orthorhombic As2SO6(001)/tetragonal Ba2ZrO4(001) interface
functional: r²SCAN+rVV10
work of separation: 0.54 J/m²
shortest distance across: 1.73 Å
interface dipole: 2.17 eV

tetragonal Zr2Si(101)/fcc Cu(110) interface, lattice match 4
functional: r²SCAN+rVV10
work of separation: 3.26 J/m²
shortest distance across: 2.34 Å
contact potential: -1.26 eV

Pt(111) in contact with A-type sesquioxide-type La2O3(0001)
functional: r²SCAN+rVV10
remark: this method failed a lab check: a work of adhesion's change between two substrates
work of separation: 1.39 J/m²
work of adhesion (at most twice the metal's surface energy): 1.39 J/m²
contact angle: 110 degrees

cubic YPd3(111)/trigonal ZrS2(0001) interface
functional: r²SCAN+rVV10
remark: this method failed a lab check: work of separation
work of separation: 1.43 J/m²

P-6m2 NbN(10-11) on R-3m Bi2Te3(0001)
functional: r²SCAN+rVV10
remark: this method failed a lab check: work of separation
work of separation: 1.80 J/m²

rhombohedral NiS(02-21)/tetragonal Mn2Au(001) interface, lattice match 2
functional: r²SCAN+rVV10
work of separation: 2.82 J/m²
shortest distance across: 2.34 Å
contact potential: 1.50 eV

Pm-3m CoGa(111) on Fm-3m Cu(110), fit 4
functional: r²SCAN+rVV10
work of separation: 3.92 J/m²
shortest distance across: 2.32 Å
contact potential: -0.0239 eV

perovskite GdScO3(100)/cubic BP(110) interface
functional: r²SCAN+rVV10
work of separation: 1.80 J/m²
shortest distance across: 1.46 Å
interface dipole: -2.10 eV